Computed values

EuSb2F12 (#5) / r2SCAN+rVV10 / electric field gradient Vzz at Eu: -3.20 ×10²¹ V/m² / ηQ(Eu): 0.36 / abs(CQ) for Eu: 69.8 MHz / max. NQR freq. (Eu): 20.4 MHz / electric field gradient Vzz at Sb: 5.69 ×10²¹ V/m² / ηQ(Sb): 0.24
α-perfluoromethane, at 4 GPa / rVV10 / electron effective mass: 0.65 m_e
TiCr3Ge2C2 (#156) / r2SCAN / maximum ρλ over the transport axes: 35.5 ×10⁻¹⁶ Ω m² / charge-current spin polarization Pj: 16 %
LaPt4Si12 (#204) / r2SCAN / Re εr at 633 nm wavelength: 2.2 / imaginary dielectric function ε2(633 nm): 11
La5AuSn2 (Pbam) / r2SCAN / N(EF): 0.61 per eV per atom
Sr2GaSnBi (#59) / r2SCAN+rVV10 / free-carrier plasma frequency: 1.61 eV / Fermi velocity vF (rms): 4.08 ×10⁵ m/s / ρ0 × λ: 83.2 ×10⁻¹⁶ Ω m² / minimum plasma frequency: 0.82 eV / maximum plasma energy ħω_p: 2.12 eV / product of bulk resistivity and mean free path (ρ0λ) along the optimal axis: 52.8 ×10⁻¹⁶ Ω m²
Tb(0001) [P63/mmc]/SnO2(100) [P42/mnm] interface / r2SCAN+rVV10 / d_min (film–substrate): 2.14 Å / interfacial dipole: -2.37 eV
Sr2YTaO6 (strontium yttrium tantalate) (#225) / r2SCAN with spin–orbit coupling / energy separation of the spin-split valence bands: 0.00 meV / spin-splitting coefficient αVB: 0.00 eV Å / conduction-band spin-orbit splitting ΔSO: 0.26 eV / spin-orbit-induced spin splitting in the conduction band: 0.00 meV / conduction-band spin-splitting coefficient α: 0.00 eV Å
Na4Pt3TiO8 (#12), Cl-for-O substitution, Wyckoff 8j, (x, y, z) = (0.04, 0.26, 0.32), defect E_f minimized over growth conditions / r2SCAN with HSE06 band edges / formation energy E_f of the defect with charge +1 for a Fermi level at the top of the valence band: 1.61 eV
Cs2CoS2F (P-3m1), Tl substituting for Cs, 1 in 8 / evGW0@r2SCAN / calculated largest spacing between adjacent energy levels near the Fermi level: 1.777 eV / calculated electronic gap between occupied and empty levels: 1.777 eV
MnFeRh6 (P4/mmm) / r2SCAN / maximum ρλ over the transport axes: 9.15 ×10⁻¹⁶ Ω m² / charge-current spin polarization Pj: -7 %
Zr3Nb2Zn (#99) / r2SCAN / magnetic moment: 0.00 μB/atom
Y2TeS (R-3m) / r2SCAN / V/N: 25.1 Å3/atom
Bi5Al2O12 (C2/m) / r2SCAN / N(EF): 0.30 per eV per atom
Sc6SbSe5 (#12) / r2SCAN / bulk elastic modulus: 83 GPa
CuVO4 (Imma), (001) surface, ending in 2 O over V / r2SCAN+rVV10 / direction-averaged surface stress (tensile positive): 0.1 N/m